Computed values

* rock-salt BaSe (Fm-3m): vdW-DF3-opt2 unit cell volume 285.6 Å³, number of atoms in the cell 8
* CsHO (Cmc2<sub>1</sub>): LDA unit cell volume (Z = 4) 198.0 Å³, volume per atom 16.50 Å³
* Cs<sub>3</sub>NiO<sub>2</sub>(CO<sub>3</sub>) (P-1): r2SCAN+U unit cell volume 431.8 Å³, number of formula units Z 2
* MgAg2In (Fm-3m): PBEsol conventional cell volume 292.7 Å³, number of atoms in the cell 16, volume per atom 18.29 Å³
* HfZrN<sub>2</sub> (R-3m): rSCAN cell volume V (hexagonal axes, 12 atoms) 140.9 Å³
* Au5Al3 (Cmmm): PBEsol volume of the conventional unit cell 259.5 Å³, number of atoms in the cell 16
* SbSe2 (C2/m): r2SCAN+D3(BJ) volume of the unit cell 657.6 Å³, number of atoms in the cell 24
* InGa<sub>3</sub>N<sub>2</sub>As<sub>2</sub> (P3m1): AM05 unit-cell volume 145.4 Å³, number of atoms in the cell 8
* PbMg<sub>8</sub>Hg<sub>16</sub>Cd<sub>7</sub>S<sub>32</sub> (I-42m): HSEsol volume of the unit cell 3130 Å³, number of atoms in the cell 128
* La6GaSn2 (P-62m): PET-OMAD-S (machine-learned potential) unit cell volume (Z = 1) 278.3 Å³, volume per atom 30.92 Å³
* Cs2WOBrCl4 (I4mm): PBEsol volume of the unit cell 530.9 Å³, number of atoms in the cell 18
* LaCuSO (R3m): MACE-MPA-0 (machine-learned potential) volume of the unit cell (hexagonal axes, Z = 3) 275.3 Å³